Simulation summary

1. VMo2 (space group P21/m): PBEsol formation energy from the elements -0.09 eV per atom
2. SrAg (space group #62): r2SCAN Sr 4d PDOS at EF (states/eV/Sr atom) 0.59, Ag 4d PDOS at EF (states/eV/Ag atom) 0.024